{"compound": "Ta2Te", "space_group": "P4/nmm, No. 129", "method": "r²SCAN+rVV10", "remark": "doubtful: it includes the strain energy of another functional's geometry", "E_form [eV atom⁻¹]": -0.24}